Computed values

At the DFT-r2SCAN level, cubic magnesium phosphide shows a mean linear CTE at room temperature of 9.5 10⁻⁶/K, an average linear thermal expansion coefficient between 300 and 1000 K of 10.6 10⁻⁶/K, an αL (full QHA, 300 K) of 9.8 10⁻⁶/K, a Grüneisen parameter γ at room temperature of 1.02, an isochoric temperature derivative of pressure at room temperature of 1.7 MPa/K and a relative volume increase due to zero-point motion of 0.69 % of volume.